Sc3As2Se (space group Immm), start: PBEsol | G0W0 from PBEsol | electron lifetime at 2 eV (G0W0 on PBEsol): 4.3 fs | hot-electron inelastic scattering length at 2 eV by G0W0 starting from PBEsol: 0.9 nm | τh at 2 eV (G₀W₀, PBEsol starting point): 14.2 fs | hole inelastic mean free path at 2 eV (G0W0 on top of PBEsol): 4.8 nm | hot-electron inelastic scattering length at 5 eV by G0W0 starting from PBEsol: 0.8 nm